{"compound": "tetragonal Ba₂O₈Pb₄Ti", "space_group": "I4/mmm", "method": "WC", "unit cell volume (Z = 2) [Å³]": 542.3}
{"compound": "hexagonal ordered Ba₀.₅Ca₀.₅Ag₂", "space_group": "P6/mmm", "method": "r2SCAN", "unit cell volume [Å³]": 158.6, "number of atoms in the cell": 6}
{"compound": "triclinic C₁₆H₁₂BrN₃S", "space_group": "P1̄", "method": "r2SCAN+rVV10", "unit cell volume (66 atoms) [Å³]": 693.0}
{"compound": "cubic BaCaO₆RaS", "space_group": "F4̄3m", "method": "PBEsol+D3(BJ)", "unit cell volume [Å³]": 507.9, "number of atoms in the cell": 40, "volume per atom [Å³]": 12.70}
{"compound": "monoclinic C₃CoNP₂Sr₃", "space_group": "Pm", "method": "SevenNet-l3i5 (machine-learned potential)", "unit cell volume (Z = 2) [Å³]": 445.7}
{"compound": "monoclinic Ir₂Mg₃Y₄", "space_group": "P2/m", "method": "r2SCAN", "unit cell volume [Å³]": 225.2, "number of atoms in the cell": 9}
{"compound": "rhombohedral BePb₃S₂Te₂", "space_group": "R3m", "method": "PBEsol", "unit cell volume (hexagonal axes, Z = 3) [Å³]": 770.0}
{"compound": "cubic chlorine (Cl)", "space_group": "I4̄3m", "method": "rev-vdW-DF2", "remark": "doubtful: two programs disagree under rev-vdW-DF2", "unit cell volume (16 atoms) [Å³]": 745.9, "volume per atom [Å³]": 46.62}